Q: What does GGA-PBEsol give for triclinic Mg$_3$CdZn$_2$Se$_6$ in P1?
A: The volume of the unit cell is 301.6 Å³ and the number of atoms in the cell is 12.

Q: What does r²SCAN give for triclinic K$_3$Ag(CN)$_3$ in P-1?
A: The volume of the unit cell is 536.0 Å³ and the number of atoms in the cell is 20.

Task: estimate the r²SCAN result for monoclinic Ca$_5$MnP$_4$ in Cm.
Answer: volume of the unit cell (20 atoms) 492.6 Å³ and volume per atom 24.63 Å³

Task: estimate the r²SCAN result for monoclinic Pr$_2$MgPdO$_6$ in P2$_1$/c.
Answer: volume of the unit cell (20 atoms) 244.2 Å³

Q: What does r²SCAN give for orthorhombic GdB in Cmcm?
A: The volume of the unit cell (8 atoms) is 152.9 Å³.

Task: estimate the GGA-PBE result for monoclinic IrCoNi$_2$Si$_4$ in Pm.
Answer: volume of the unit cell 102.0 Å³ and number of formula units Z 1

Q: What does GGA-PBE give for orthorhombic Ti$_3$MoN$_2$ in C222$_1$?
A: The volume of the unit cell (24 atoms) is 300.9 Å³ and the volume per atom is 12.54 Å³.

Task: estimate the optPBE-vdW result for rhombohedral Hf$_3$SeS$_5$ in R3.
Answer: volume of the unit cell (hexagonal axes) 640.3 Å³ and number of atoms in the cell 27

Q: What does r²SCAN give for NaCl-type MoH?
A: The volume of the unit cell (Z = 4) is 70.00 Å³.

Task: estimate the HSE06 result for trigonal Ga$_4$P$_2$AsSb in P3m1.
Answer: volume of the unit cell 184.3 Å³, number of atoms in the cell 8 and volume per atom 23.04 Å³

Task: estimate the GGA-PBEsol result for hexagonal Mg$_4$PtZnGe$_2$ in P-6m2.
Answer: volume of the unit cell 146.0 Å³ and number of formula units Z 1

Q: What does GGA-PBEsol give for tetragonal CuAl$_2$PS$_2$ in I-4m2?
A: The volume of the unit cell (12 atoms) is 226.1 Å³.

Task: estimate the PET-OMat-S (machine-learned potential) result for tetragonal ZrHf$_2$W in P4/mmm.
Answer: volume of the unit cell 83.45 Å³, number of atoms in the cell 4 and volume per atom 20.86 Å³

Task: estimate the r²SCAN result for orthorhombic Mn$_2$Fe$_3$Al$_3$ in Immm.
Answer: volume of the unit cell (Z = 2) 210.2 Å³ and volume per atom 13.14 Å³

Task: estimate the r²SCAN result for hexagonal Mg$_2$IrSn in P6$_3$/mmc.
Answer: volume of the unit cell 153.4 Å³, number of formula units Z 2 and volume per atom 19.17 Å³

Q: What does GGA-PBE give for orthorhombic HfZr$_3$O$_8$ in Immm?
A: The volume of the unit cell is 311.7 Å³ and the number of atoms in the cell is 24.

Q: What does r2SCAN+D4 give for orthorhombic LiUO$_3$Cl in Imma?
A: The volume of the unit cell (Z = 4) is 442.3 Å³.

Task: estimate the GGA-PBEsol result for tetragonal SrPbZrHfO$_6$ in I-4.
Answer: volume of the unit cell (Z = 2) 273.1 Å³

Q: What does HSE06 give for monoclinic Cu$_4$ZnAl in C2/m?
A: The volume of the unit cell is 152.3 Å³, the number of atoms in the cell is 12 and the volume per atom is 12.69 Å³.

Q: What does GGA-PBEsol give for tetragonal MgZnO$_2$ in P4/mmm?
A: The volume of the unit cell is 38.18 Å³ and the number of formula units Z is 1.

Task: estimate the HSE06 result for hexagonal Cu$_3$Zn in P6$_3$/mmc.
Answer: volume of the unit cell (8 atoms) 99.60 Å³

Task: estimate the r2SCAN+U result for maricite NaNiPO$_4$.
Answer: volume of the unit cell (28 atoms) 293.7 Å³

Task: estimate the GGA-PBEsol result for Sr2Ti3O8 in C2/m.
Answer: volume of the unit cell 342.2 Å³, number of atoms in the cell 26 and volume per atom 13.16 Å³

Task: estimate the MACE-MPA-0 (machine-learned potential) result for monoclinic Ba$_2$InSnAs in P2$_1$/m.
Answer: volume of the unit cell (10 atoms) 356.1 Å³